Simulation summary

Q: What does Meep, on r2SCAN give for PuIn2Sb (P4/mmm)?
A: The wire-grid extinction ratio at 365 nm is 27.9 dB and the wire-grid transmittance at 365 nm is 68 %.

Task: estimate the Meep, on r2SCAN result for orthorhombic ZnEr$_{2}$Ge$_{4}$ (Amm2).
Answer: wire-grid extinction ratio at 365 nm 34.0 dB and wire-grid transmittance at 365 nm 66 %